First-principles data

Q: What does HSE06 hybrid DFT give for triclinic InGa3O6 (P-1)?
A: The net moment is 0.00 μB/formula unit.

Q: What does r2SCAN meta-GGA give for rhombohedral Si2C3H6 (R-3c)?
A: The net moment per formula unit is 0.00 μB.

Task: estimate the r2SCAN meta-GGA result for monoclinic SrCa3N4 (Cm).
Answer: magnetic moment 0.00 μB/formula unit

Task: estimate the r2SCAN+U result for tetragonal CuTiCl2F4 (I-4m2) (remark: the magnetic order is undecided).
Answer: magnetic moment 1.02 μB/formula unit

Task: estimate the r2SCAN+U result for triclinic Li2Mn5O10 (P-1).
Answer: total magnetic moment 0.00 μB/formula unit

Task: estimate the r2SCAN+U result for orthorhombic Fe4O3F5 (Cmcm).
Answer: net moment per formula unit 1.00 μB

Task: estimate the r2SCAN meta-GGA result for hexagonal hafnia (HfO2) (P6_3/mmc).
Answer: net moment per formula unit 0.00 μB

Q: What does r2SCAN meta-GGA give for Zn3WN4 (Pmn21)?
A: The magnetic moment is 0.00 μB per formula unit.

Q: What does GGA-PBE give for hexagonal Zr6NiTe2 (P-62m)?
A: The net magnetisation per formula unit is 0.00 μB.

Task: estimate the r2SCAN+U result for trigonal CsFeW2O8 (P-3m1).
Answer: net moment per formula unit 0.00 μB

Q: What does r2SCAN meta-GGA give for PbTi(PO4)2 (C2/c)?
A: The total magnetic moment is 0.00 μB/formula unit.

Task: estimate the r2SCAN meta-GGA result for monoclinic ThNi2In2 (C2/m).
Answer: total magnetic moment 0.00 μB/formula unit

Q: What does r2SCAN meta-GGA give for monoclinic RbY3(CN2)5 (P2_1/m)?
A: The magnetic moment is 0.00 μB per formula unit.

Q: What does r2SCAN+rVV10 give for rhombohedral Bi3SbTe6 (R3m)?
A: The net magnetisation is 0.00 μB per formula unit.

Task: estimate the r2SCAN meta-GGA result for monoclinic MgSi2O5 (P2/c).
Answer: net magnetisation 0.00 μB per formula unit

Q: What does r2SCAN meta-GGA give for Er2GeO5 (P21/c) (remark: 4f moments left out)?
A: The magnetic moment is 0.00 μB/formula unit.

Task: estimate the vdW-DF3-opt2 result for monoclinic Cs2N2Cl (C2/m) (remark: the magnetic order is undecided).
Answer: net magnetisation per formula unit 0.16 μB

Q: What does r2SCAN+rVV10 give for trigonal HgSb2O6 (P-31m)?
A: The magnetic moment per formula unit is 0.00 μB.

Q: What does HSEsol give for cubic K2NaBiCl6 (Fm-3m)?
A: The total spin moment is 0.00 μB/formula unit.

Q: What does r2SCAN meta-GGA give for orthorhombic EuPdIn2 (Cmcm)?
A: The net magnetisation per formula unit is 7.09 μB.

Task: estimate the GGA-PBEsol result for orthorhombic MnIrPtAu (Pmmm) (remark: not the ground state).
Answer: total spin moment 3.87 μB/formula unit

Q: What does r2SCAN+rVV10 give for rhombohedral K4ZnSb2 (R-3m)?
A: The net magnetic moment is 0.00 μB/formula unit.

Q: What does r2SCAN+rVV10 give for orthorhombic Cr2OSeI2 (Pmm2) (remark: another spin order may be lower)?
A: The magnetic moment is 6.03 μB per formula unit.

Q: What does r2SCAN meta-GGA give for monoclinic Mg2CdSe3 (Cc)?
A: The total magnetic moment is 0.00 μB per formula unit.